* Rb2PdBr2Cl2 (space group Cmmm): r2SCAN+rVV10 energy above the convex hull 0.0 meV atom⁻¹, atomisation energy per atom 3.17 eV/atom, density ρ 3.63 g/cm³
* LiGe2VO6 (space group P21/c): r2SCAN+U energy above the convex hull 0.0 meV atom⁻¹, density ρ 4.49 g/cm³
* LiTl2AlCl6 (space group Fm-3m): r2SCAN meta-GGA energy above the convex hull 27 meV atom⁻¹, atomisation energy per atom 3.34 eV/atom, density ρ 4.64 g/cm³, ΔE_f with SOC -1.585 eV/atom
* Zn3Li10Ge4O16 (space group P1): r2SCAN meta-GGA energy above the convex hull 14 meV atom⁻¹, atomisation energy per atom 4.52 eV/atom, density ρ 3.82 g/cm³
* HgNa2K2P2 (space group R-3m): r2SCAN+rVV10 energy above the convex hull 26 meV atom⁻¹, atomisation energy per atom 2.15 eV/atom, density ρ 3.00 g/cm³, ΔE_f with SOC -0.452 eV/atom
* TaURbO6 (space group Imma): r2SCAN meta-GGA energy above the convex hull 22 meV atom⁻¹, atomisation energy per atom 6.53 eV/atom, density ρ 6.38 g/cm³, ΔE_f with SOC -3.088 eV/atom
* RuAm2LiO6 (space group P21/c): r2SCAN meta-GGA energy above the convex hull 25 meV atom⁻¹, atomisation energy per atom 5.39 eV/atom, density ρ 9.78 g/cm³, ΔE_f with SOC -2.481 eV/atom
* MnZn4Se5 (space group P3m1): r2SCAN meta-GGA energy above the convex hull 9 meV atom⁻¹, atomisation energy per atom 3.03 eV/atom, density ρ 5.09 g/cm³; vs experimental value: Zn0.8Mn0.2Se (alloy, wurtzite, P63mc): density = 5.0685 g/cm³ (X-ray density, X-ray diffraction)